Q: What does PET-MAD, harmonic, at constant volume, on a structure that the potential relaxed and DFT didn't give for BiTa2S7 in P21/m?
A: The lattice specific heat Cv at 298 K (harmonic phonons, ML potential) is 225 J/(mol K).